First-principles data

compound; functional; valence band offset of ZnF2 with respect to MoS2 [eV]; conduction band offset of ZnF2 with respect to MoS2 [eV]
P42/mnm ZnF2(101) on P63/mmc MoS2(0001); r²SCAN+rVV10 with HSE06 band edges; -3.69; 1.02